Computed values

r2SCAN gives MoZn (P21/m) an interband ε2 (3 eV) of 24 and an interband ε2 (5 eV) of 11. r2SCAN gives the (10-10) surface of CrRhAs (P-62m) (ending in Rh over As, Cr, Cr, As, Rh and CrRhAs and, on the other side, ending in CrRhAs over Rh) a mean surface energy of 1.64 J/m² and a mean tensile surface stress averaged over directions of 2.0 N/m. r2SCAN predicts that the random-alloy phase of Ti0.938V0.062O2 (Pbca, #61) has a mean sizes of spin moments in atomic spheres (V) of 0.72 μB. PET-OMAD-S+D3(BJ) (machine-learned potential) gives Ca1 I4 Li2 (Cmmm, #65) a bulk modulus of 22 GPa. r2SCAN predicts that Ge5 V6 (Ibam, #72) has a plasma frequency of 1.65 eV, a rms Fermi velocity of 1.64 ×10⁵ m/s, a resistivity times mean free path of 32.9 ×10⁻¹⁶ Ω m², a lowest plasma frequency of 1.17 eV, a highest plasma frequency of 2.02 eV and a resistivity times mean free path along best axis of 22.6 ×10⁻¹⁶ Ω m². r2SCAN+rVV10 gives SrAu2O4(100) with a Pt6Si5(001) overlayer a shortest distance across of 1.62 Å and an interface dipole of -0.63 eV. r2SCAN predicts that Gd1 In1 Ir1 (P-62m, #189) has a states at the Fermi level of 0.65 per eV per atom. r2SCAN+rVV10 predicts that Cl6 Na1 Rb1 Ta1 (P-31c, #163) has a magnetic moment of 0.11 μB/atom. PBEsol predicts that a neutral H_i center in Cu11 La1 Ni1 (P-1, #2) (26-atom cell, from the pure elements) has a formation energy of -0.09 eV. r2SCAN predicts that Mo3 Ta1 W2 (P4/mmm, #123) has a resistivity times mean free path along worst axis of 9.42 ×10⁻¹⁶ Ω m². r2SCAN predicts that Na3 S6 Sc1 Y2 (C2/m, #12) has an electron mass (along b) of 0.57 m_e, an electron mass (at 9° from the normal to the bc plane) of 0.64 m_e and an electron mass (at 9° from c) of 0.92 m_e. r2SCAN predicts that Cl1 Hg2 P3 (C2/c, #15) has a mean phonon frequency (Hg) of 68 cm-1, a mean phonon frequency (P) of 312 cm-1 and a mean phonon frequency (Cl) of 115 cm-1. r2SCAN+rVV10 gives Cd4 Se3 Te1 (P-43m, #215) a volume of 29.9 Å³/atom. HSE06 predicts that Tl2OsBr6 (I4/mmm) has a theoretical least direct gap of 1.48 eV. r2SCAN predicts that Al4 Co1 Nb4 Pt3 (Pm, #6) has a formation energy of -0.63 eV/atom. r2SCAN gives Ce1 Ni1 Zn1 (P-62m, #189) a bulk modulus of 87 GPa.